At the PBEsol+DMFT level, Lu3PdNi2 in P4/mmm shows a largest screened d-shell local moment in the paramagnetic phase of 0.074 Bohr magnetons, a maximum instantaneous local moment of a d shell of 1.011 Bohr magnetons and a mass enhancement factor of 1.136.
According to PBEsol+DMFT, MoP in Pnma has a largest screened d-shell local moment in the paramagnetic phase of 0.113 Bohr magnetons, a maximum instantaneous local moment of a d shell of 1.737 Bohr magnetons and a mass enhancement factor of 1.121.
According to PBEsol+DMFT, Fe5Al4Si(110) surface in P4/mmm (6.0 Å film) has a largest screened d-shell local moment in the paramagnetic phase of 1.456 Bohr magnetons, a maximum instantaneous local moment of a d shell of 2.077 Bohr magnetons and a mass enhancement factor of 2.651.
According to PBEsol+DMFT, Ru2As3N in Pm has a largest screened d-shell local moment in the paramagnetic phase of 0.084 Bohr magnetons, a maximum instantaneous local moment of a d shell of 1.471 Bohr magnetons and a mass enhancement factor of 1.093.
According to PBEsol+DMFT, Fe5GaP in P4/mmm has a largest screened d-shell local moment in the paramagnetic phase of 1.972 Bohr magnetons and a maximum instantaneous local moment of a d shell of 2.384 Bohr magnetons.
According to PBEsol+DMFT, MoOBr2 in C2/m (+2.4% biaxial strain in the (100) plane) has a largest screened d-shell local moment in the paramagnetic phase of 0.300 Bohr magnetons, a maximum instantaneous local moment of a d shell of 1.735 Bohr magnetons and a mass enhancement factor of 1.321.
At the PBEsol+DMFT level, D022 VAl3 shows a largest screened d-shell local moment in the paramagnetic phase of 0.156 Bohr magnetons, a maximum instantaneous local moment of a d shell of 1.845 Bohr magnetons and a mass enhancement factor of 1.254.
According to PBEsol+DMFT, La3Co3Sb in P63/m has a largest screened d-shell local moment in the paramagnetic phase of 0.483 Bohr magnetons, a maximum instantaneous local moment of a d shell of 1.502 Bohr magnetons and a mass enhancement factor of 1.644.
According to PBEsol+DMFT, Mo4N3 in Imm2 has a largest screened d-shell local moment in the paramagnetic phase of 0.077 Bohr magnetons and a maximum instantaneous local moment of a d shell of 1.713 Bohr magnetons.
According to PBEsol+DMFT, a substitutional scandium impurity at the germanium site (ScGe) in A15 Nb3Ge (25% Sc) has a largest screened d-shell local moment in the paramagnetic phase of 0.073 Bohr magnetons and a maximum instantaneous local moment of a d shell of 1.737 Bohr magnetons.
According to PBEsol+DMFT, NbWB2 in Amm2 has a largest screened d-shell local moment in the paramagnetic phase of 0.051 Bohr magnetons, a maximum instantaneous local moment of a d shell of 1.677 Bohr magnetons and a mass enhancement factor of 1.032.
At the PBEsol+DMFT level, ZrCo6P4 in P-6m2 (+2.4% biaxial strain in the (10-10) plane, other dimensions held) shows a largest screened d-shell local moment in the paramagnetic phase of 0.208 Bohr magnetons, a maximum instantaneous local moment of a d shell of 1.400 Bohr magnetons and a mass enhancement factor of 1.425.
At the PBEsol+DMFT level, Hf4NbS8Te2 in P3m1 (+2% uniaxial strain along [11-20], other dimensions held) shows a largest screened d-shell local moment in the paramagnetic phase of 0.314 Bohr magnetons, a maximum instantaneous local moment of a d shell of 1.755 Bohr magnetons and a mass enhancement factor of 1.182.
According to PBEsol+DMFT, HfTi2Sn in Pmmm has a largest screened d-shell local moment in the paramagnetic phase of 0.190 Bohr magnetons, a maximum instantaneous local moment of a d shell of 1.656 Bohr magnetons and a mass enhancement factor of 1.144.
At the PBEsol+DMFT level, ScMnFe2Co2 in Imm2 shows a largest screened d-shell local moment in the paramagnetic phase of 3.718 Bohr magnetons and a maximum instantaneous local moment of a d shell of 3.841 Bohr magnetons.
According to PBEsol+DMFT, L21 TaCo2Al (+1% biaxial strain in the (001) plane) has a largest screened d-shell local moment in the paramagnetic phase of 0.492 Bohr magnetons, a maximum instantaneous local moment of a d shell of 1.457 Bohr magnetons and a mass enhancement factor of 1.880.
At the PBEsol+DMFT level, HfRu2Cu in P4/mmm (at 8 GPa) shows a largest screened d-shell local moment in the paramagnetic phase of 0.209 Bohr magnetons, a maximum instantaneous local moment of a d shell of 1.511 Bohr magnetons and a mass enhancement factor of 1.217.
According to PBEsol+DMFT, a neutral O interstitial in MgCrO4 in C2/m (24-atom cell) has a largest screened d-shell local moment in the paramagnetic phase of 0.066 Bohr magnetons and a maximum instantaneous local moment of a d shell of 1.680 Bohr magnetons.
At the PBEsol+DMFT level, Ru3Rh3Co in R3m shows a largest screened d-shell local moment in the paramagnetic phase of 0.873 Bohr magnetons and a maximum instantaneous local moment of a d shell of 1.686 Bohr magnetons.
According to PBEsol+DMFT, HfCrPt6 in P4/mmm has a largest screened d-shell local moment in the paramagnetic phase of 3.869 Bohr magnetons and a maximum instantaneous local moment of a d shell of 4.038 Bohr magnetons.
At the PBEsol+DMFT level, Fe3Al5 in P4/mmm shows a largest screened d-shell local moment in the paramagnetic phase of 0.274 Bohr magnetons, a maximum instantaneous local moment of a d shell of 1.632 Bohr magnetons and a mass enhancement factor of 1.403.
At the PBEsol+DMFT level, Mn3Si in Pmmn shows a largest screened d-shell local moment in the paramagnetic phase of 1.103 Bohr magnetons, a maximum instantaneous local moment of a d shell of 2.237 Bohr magnetons and a mass enhancement factor of 2.218.
At the PBEsol+DMFT level, VTe in Cmcm (+2% biaxial strain in the (001) plane, other dimensions held) shows a largest screened d-shell local moment in the paramagnetic phase of 2.722 Bohr magnetons and a maximum instantaneous local moment of a d shell of 2.978 Bohr magnetons.
At the PBEsol+DMFT level, MnFeAl2 in Fm-3m shows a largest screened d-shell local moment in the paramagnetic phase of 2.566 Bohr magnetons and a maximum instantaneous local moment of a d shell of 2.926 Bohr magnetons.
According to PBEsol+DMFT, CuAlF6 in P-3 (-2.4% biaxial strain in the (0001) plane) has a largest screened d-shell local moment in the paramagnetic phase of 1.803 Bohr magnetons and a maximum instantaneous local moment of a d shell of 1.849 Bohr magnetons.
At the PBEsol+DMFT level, NbGa in Cmcm (-1.5% biaxial strain in the (010) plane, other dimensions held) shows a largest screened d-shell local moment in the paramagnetic phase of 0.076 Bohr magnetons, a maximum instantaneous local moment of a d shell of 1.730 Bohr magnetons and a mass enhancement factor of 1.108.
At the PBEsol+DMFT level, CaNiO3 in P63mc shows a largest screened d-shell local moment in the paramagnetic phase of 0.000 Bohr magnetons and a maximum instantaneous local moment of a d shell of 1.174 Bohr magnetons.
According to PBEsol+DMFT, Pd5Ni(110) surface in P4/mmm (3.8 Å film) has a largest screened d-shell local moment in the paramagnetic phase of 0.893 Bohr magnetons and a maximum instantaneous local moment of a d shell of 1.055 Bohr magnetons.
At the PBEsol+DMFT level, Nb5V in C2/m shows a largest screened d-shell local moment in the paramagnetic phase of 0.560 Bohr magnetons, a maximum instantaneous local moment of a d shell of 1.961 Bohr magnetons and a mass enhancement factor of 1.227.
At the PBEsol+DMFT level, FeGa2S4 in P-42m (remark: not the ground state) shows a largest screened d-shell local moment in the paramagnetic phase of 3.758 Bohr magnetons and a maximum instantaneous local moment of a d shell of 3.800 Bohr magnetons.
According to PBEsol+DMFT, Cs2CrClBr5 in I4mm has a largest screened d-shell local moment in the paramagnetic phase of 3.130 Bohr magnetons and a maximum instantaneous local moment of a d shell of 3.366 Bohr magnetons.
According to PBEsol+DMFT, PtNi4 in I4/m (-4.5% uniaxial strain along [110]) has a largest screened d-shell local moment in the paramagnetic phase of 0.326 Bohr magnetons, a maximum instantaneous local moment of a d shell of 1.051 Bohr magnetons and a mass enhancement factor of 2.039.